r2SCAN+rVV10 with HSE06 band edges predicts that Br on Te's site in InGa2Te3 (space group C2/m) (site 4i at 0.47 0 0.68) has a ZPL (e⁻ capture at q = 0) of 0.90 eV, a relaxation energy for electron capture in charge state 0 of 0.44 eV, a mean energy of the phonons coupled to electron capture by a center of charge 0 of 12 meV, a lower-bound Huang-Rhys factor for capture of an electron by the defect with charge 0 of 37.3, a classical energy barrier to non-radiative electron capture by the defect in charge state 0 of 0.13 eV and a vertical emission energy for radiative electron capture by the 0 state of 0.47 eV.
HSE06 hybrid DFT gives Hg2Cr2O8·H2O (space group C2/c) a calculated E_g of 3.5 eV.
AFQMC on cohesion (with the RPA's size correction) gives CaC2 (space group I4/mmm) an AFQMC cohesive energy of 5.80 eV/atom and a relative correlation contribution to the cohesive energy of 28 %.
PET-OMat-S (machine-learned potential) gives BaAuMg2Si (space group I4mm) a heat of formation of -0.5 eV/atom.
r2SCAN meta-GGA predicts that Bi3NbO7 (space group C2221) has a ΔE_hull of 17 meV per atom, a cohesive energy of 4.84 eV/atom, a D_calc of 8.44 g cm⁻³ and a heat of formation with spin-orbit effects included of -1.695 eV/atom.
r2SCAN meta-GGA predicts that hexagonal ScZnSi (space group No. 194) has an interband imaginary permittivity ε″ at 0.5 eV of 24, an interband imaginary permittivity ε″ at 0.75 eV of 23, an interband imaginary permittivity ε″ at 1 eV of 19, an interband imaginary permittivity ε″ at 1.25 eV of 21, an interband imaginary permittivity ε″ at 1.5 eV of 25 and an interband imaginary permittivity ε″ at 2 eV of 20.
DFT (PBEsol) gives Si substituting for B in Ba2MgB2O6 (space group R-3m) (12.5% Si) a calculated largest spacing between adjacent energy levels near the Fermi level of 2.118 eV and a calculated HOMO-LUMO energy gap ΔE_HL of 0.917 eV.
rVV10 predicts that a sheet of AlPSe3 (space group R3) (4 layers) has a cleavage energy of 0.4 J/m2.
PET-OMAD-S (machine-learned potential) gives trigonal InSnCu2 (space group No. 164) (superlattice, 2/2 stacking) a bulk elastic modulus of 84 GPa.
r2SCAN+rVV10 gives C33H33Fe3MoO3P3 (space group R3) a number of electrons in occupied 2p states per C atom of 2.8, a centre of gravity of the occupied C 2p states with respect to the top of the valence band of -5.21 eV, a number of electrons in occupied 3p states per P atom of 3.1, a centre of gravity of the occupied P 3p states with respect to the top of the valence band of -4.66 eV, a number of electrons in occupied 2p states per O atom of 4.5 and a centre of gravity of the occupied O 2p states with respect to the top of the valence band of -6.34 eV.
r2SCAN+rVV10 gives rhombohedral Sr2RhZn (space group No. 160) a bulk elastic modulus of 28 GPa.
r2SCAN+rVV10 predicts that Si0.4La0.37Al0.23O1.7 glass (remark: a learned potential made the glass) has a constant-volume specific heat (harmonic approximation, 100 K) of 0.201 J/g·K, a constant-volume specific heat (harmonic approximation, 150 K) of 0.297 J/g·K, a constant-volume specific heat (harmonic approximation, 200 K) of 0.373 J/g·K, a constant-volume specific heat (harmonic approximation, 250 K) of 0.434 J/g·K, a constant-volume specific heat (harmonic approximation, 300 K) of 0.482 J/g·K and a constant-volume specific heat (harmonic approximation, 400 K) of 0.550 J/g·K.
r2SCAN meta-GGA gives Sm3(BO3)S3 (space group P-1) (at 300 K) a frequency at which the normalised accumulated lattice thermal conductivity for 100 nm crystallites reaches 50% of 60 cm-1 and a frequency at which the normalised accumulated lattice thermal conductivity for 100 nm crystallites reaches 90% of 137 cm-1.
r2SCAN+rVV10 with HSE06 band edges predicts that a vacant Ge site (Vac_Ge) in monoclinic Ge3SeS2 (space group No. 11) (2e (0.26, 0.25, 0.49), under optimal growth conditions for forming this defect) has a defect formation energy of the 0 charge state for E_F at the valence band edge of 0.29 eV, a defect formation energy of the -1 charge state for E_F at the valence band edge of 0.31 eV and a defect formation energy of the -2 charge state for E_F at the valence band edge of 0.38 eV.
r2SCAN+U+rVV10 predicts that CrHCl4 (space group C2/c) has a heat of formation of -1.1 eV/atom.
r2SCAN with spin–orbit coupling predicts that orthorhombic MnFeB (space group No. 51) has a magnetocrystalline anisotropy K of 0.24 MJ/m³, a magnetic anisotropy ΔE of 0.021 meV per magnetic atom, a magnetic anisotropy field H_K of 0.30 T, a κ (magnetic hardness) of 0.28, a BH_max limit of 403 kJ/m³ and a magnetization due to electron spin of 1.97 T.